Calculated properties

compound	method	remark	result
film of tetragonal Ta2Ni (211) on B1 LiH (100)	r²SCAN+rVV10	this method failed a lab check: work of separation	work of separation 1.73 J/m²
film of tetragonal YSi2 (001) on tetragonal Pt2Si (100)	r²SCAN+rVV10	-	work of separation 3.21 J/m²; shortest distance across 2.37 Å; contact potential -0.824 eV